* Fe6Al2B (space group Fm-3m): r2SCAN meta-GGA magnetisation 1.59 T, spin polarisation at Fermi level -62 %